Calculated properties

ZnNiSnF₆ (space group P312)
functional: r2SCAN+U
Pugh's ratio B/G: 3.35
P-wave velocity VP: 4.82 km/s
shear sound velocity: 2.23 km/s
vm: 2.51 km/s
θD: 311 K
κL,min: 0.89 W/m-K

BaPt₄As₆ (space group C2/c)
functional: r²SCAN
E_hull: 0.0 meV per atom
cohesive energy Ec: 4.59 eV atom⁻¹
ρ_calc: 10.25 g cm⁻³
spin-orbit-corrected formation energy per atom: -0.756 eV atom⁻¹

MgHg₂CdTe₄ (001) surface (space group I-42m), top layer half a layer of Hg, then 2 Te, from the bulk band edges
functional: HSE06
surface electron affinity χ: 4.42 eV

K₂LiVBr₆ (space group C2/m)
functional: r2SCAN+U+rVV10
mh* along b: 4.9 m0
hole effective mass at 9° from the c axis: 5.9 m0
hole eff. mass (9° from bc-plane normal): 14 m0

ScSbTe (space group Pnma), start: HSE06
functional: G₀W₀@HSE06
minimum direct G0W0 band gap (HSE06 starting point): 0.81 eV
minimum direct gap minus fundamental gap (G0W0 on HSE06): 0.52 eV

NaPbB₅O₉ (space group P2₁/c), Si on the B site, 4e (0.33, 0.11, 0.73), under optimal growth conditions for forming this defect
functional: r2SCAN with HSE06 band edges
remark: further charges may be stable
formation energy (charge +1, Fermi level at VBM): -2.17 eV

BaIrSnGe (space group P4/nmm)
functional: r²SCAN
average Ba Bader charge: 1.28 e
average Ir Bader charge: -0.78 e
average Sn Bader charge: -0.46 e
average Ge Bader charge: -0.03 e

MgRuAs (space group P-62m)
functional: r²SCAN
ε2^inter(0.5 eV): 62
ε2^inter(0.75 eV): 23
ε2^inter(1 eV): 19
ε2^inter(1.25 eV): 23
ε2^inter(1.5 eV): 21
ε2^inter(2 eV): 16

MnZrSnO₆ (space group P4₂nm)
functional: HSE06
magnitude of the largest Mn magnetic moment within atomic spheres: 2.67 μB

Ba4NpN5 (space group I4)
functional: r2SCAN shifted to the HSE06 gap
calculated offset of the absorption onset above the band gap: 0.71 eV
direct absorption onset at α = 10 μm⁻¹: 2.78 eV
α at 589 nm (direct transitions only): 0.66 per μm
theoretical maximum power conversion efficiency of a 0.5 μm thick solar cell from direct absorption: 12.9 %

ScIn₃S₆ (space group R3)
functional: ensemble Monte Carlo (on r2SCAN's valleys corrected by HSE06)
electron velocity roll-off from the peak field Ep to 2E_p: 28 %
maximum of the electron velocity–field curve: 1.026 10⁷ cm/s
field required for 90% of maximum electron velocity: 120 kV/cm
Monte Carlo electron mobility along the field: 120 cm²/(V s)
field strength at which the electron drift velocity vd peaks: 180 kV/cm
ensemble-averaged electron energy at a field strength of 100 kV/cm: 0.073 eV

Mg₃V₂O₅ (space group P2₁/m)
functional: r2SCAN+U
modulus of rigidity: 120 GPa
E: 293 GPa